Task: estimate the DFT (PBEsol) result for CrIrNi [P21/m, monoclinic].
Answer: E_form -0.16 eV per atom